{"compound": "orthorhombic CaLa₃Pt₂", "space_group": "#26", "method": "r2SCAN", "volume of the conventional unit cell [Å³]": 343.0, "number of atoms in the cell": 12}
{"compound": "UFe2Ge2", "space_group": "I4/mmm", "method": "MACE-MPA-0 (machine-learned potential)", "volume of the conventional unit cell (Z = 2) [Å³]": 158.6, "volume per atom [Å³]": 15.86}
{"compound": "tetragonal HgS₄SnTl₂", "space_group": "#121", "method": "r2SCAN+rVV10", "volume of the conventional unit cell [Å³]": 407.5, "number of atoms in the cell": 16}
{"compound": "CuAu-ordered GaP₀.₅As₀.₅", "method": "PBEsol", "volume of the conventional unit cell [Å³]": 85.32, "number of atoms in the cell": 4}